Computed values

Task: estimate the r2SCAN+rVV10 result for Re(10-10) [P6_3/mmc] deposited on AgI(111)A [F-43m], fit 3.
Answer: shortest nearest-neighbor distance across the interface 2.76 Å and interface dipole Δ -0.105 eV

Task: estimate the r2SCAN+rVV10 result for I4/mmm La2BiO2(101) on P42/nmc ZrO2(101).
Answer: shortest nearest-neighbor distance across the interface 1.93 Å and interface dipole Δ -1.75 eV

Q: What does r2SCAN+rVV10 give for Ti5Si4(100) [P4_12_12] deposited on InGaO3(10-10) [P6_3/mmc]?
A: The shortest nearest-neighbor distance across the interface is 1.88 Å and the interface dipole Δ is -0.40 eV.

Q: What does r2SCAN+rVV10 give for MgGeP2(001) [I-42d] deposited on PbS(100) [Fm-3m]?
A: The shortest nearest-neighbor distance across the interface is 2.15 Å.

Q: What does r2SCAN+rVV10 give for LaZn(111) [Pm-3m] deposited on Al2O3(01-12) [R-3c]?
A: The shortest nearest-neighbor distance across the interface is 2.27 Å and the interface dipole Δ is 0.11 eV.

Task: estimate the r2SCAN+rVV10 result for In(101) [I4/mmm] deposited on NbRu(110) [P4/mmm], fit 3.
Answer: shortest nearest-neighbor distance across the interface 2.86 Å and CPD -0.461 eV

Task: estimate the r2SCAN+rVV10 result for In(110) [I4/mmm] deposited on BiO2(11-1) [C2/c].
Answer: shortest nearest-neighbor distance across the interface 2.10 Å and interface dipole Δ -0.64 eV

Task: estimate the r2SCAN+rVV10 result for PtGe(101) [Pnma] deposited on InGaZnO4(11-20) [R3m].
Answer: shortest nearest-neighbor distance across the interface 1.83 Å and interface dipole Δ 0.28 eV

Task: estimate the r2SCAN+rVV10 result for Ni(111) [Fm-3m] deposited on AlInN2(010) [Pmc2_1] [wurtzite (10-10)].
Answer: shortest nearest-neighbor distance across the interface 1.96 Å and interface dipole Δ 0.74 eV

Task: estimate the r2SCAN+rVV10 result for NiSi(111) [Pnma] deposited on Cu2CdSnTe4(001) [I-42m].
Answer: shortest nearest-neighbor distance across the interface 2.31 Å and interface dipole Δ -0.10 eV

Q: What does r2SCAN+rVV10 give for Ni2Si(001) [Pnma] deposited on GaF3(10-14) [R-3c]?
A: The shortest nearest-neighbor distance across the interface is 1.65 Å and the interface dipole Δ is -3.10 eV.

Q: What does r2SCAN+rVV10 give for ZrSi2(010) [Cmcm] deposited on AlN(11-20) [P6_3mc]?
A: The shortest nearest-neighbor distance across the interface is 2.18 Å.

Task: estimate the r2SCAN+rVV10 result for AuSn(10-11) [P6_3/mmc] deposited on ZnTe(100) [F-43m].
Answer: shortest nearest-neighbor distance across the interface 2.56 Å

Task: estimate the r2SCAN+rVV10 result for Mo(100) [Im-3m] deposited on AgLaOS(001) [P4/nmm].
Answer: shortest nearest-neighbor distance across the interface 2.45 Å and interface dipole Δ 0.49 eV

Task: estimate the r2SCAN+rVV10 result for W5Si3(110) [I4/mcm] deposited on SiO2(01-11) [P3_221].
Answer: shortest nearest-neighbor distance across the interface 1.85 Å

Q: What does r2SCAN+rVV10 give for Im-3m K(110) on P63/m LaBr3(10-10)?
A: The shortest nearest-neighbor distance across the interface is 3.20 Å and the interface dipole Δ is -1.39 eV.

Q: What does r2SCAN+rVV10 give for CoGa(110) [Pm-3m] deposited on BaTe(100) [Fm-3m], fit 2?
A: The shortest nearest-neighbor distance across the interface is 2.72 Å and the interface dipole Δ is 1.96 eV.

Task: estimate the r2SCAN+rVV10 result for CuBr(100) [F-43m] deposited on MgGeP2(001) [I-42d].
Answer: distance between the closest film and substrate atoms 2.16 Å

Task: estimate the r2SCAN+rVV10 result for Pa-3 SrN2O6(100) on P-43m Cu3TaSe4(100).
Answer: shortest nearest-neighbor distance across the interface 1.93 Å

Task: estimate the r2SCAN+rVV10 result for LaGa2(0001) [P6/mmm] deposited on HfS2(0001) [P-3m1].
Answer: shortest nearest-neighbor distance across the interface 2.71 Å and interface dipole Δ -1.84 eV

Task: estimate the r2SCAN+rVV10 result for Cmc21 MoP2(010) on I41/amd GdVO4(110).
Answer: shortest nearest-neighbor distance across the interface 1.66 Å and interface dipole Δ 0.211 eV

Task: estimate the r2SCAN+rVV10 result for Ti3AlC2(0001) [P6_3/mmc] deposited on ScAlN2(010) [Pmc2_1] [wurtzite (10-10)].
Answer: shortest nearest-neighbor distance across the interface 2.15 Å and interface dipole Δ 3.09 eV

Task: estimate the r2SCAN+rVV10 result for Mo2C(101) [Pbcn] deposited on HfO2(101) [P4_2/nmc].
Answer: shortest nearest-neighbor distance across the interface 2.09 Å and interface dipole Δ -0.364 eV

Task: estimate the r2SCAN+rVV10 result for CoB(001) [Pnma] deposited on Zn2SnO4(101) [Imma] [spinel (111)].
Answer: shortest nearest-neighbor distance across the interface 1.44 Å and interface dipole Δ 0.643 eV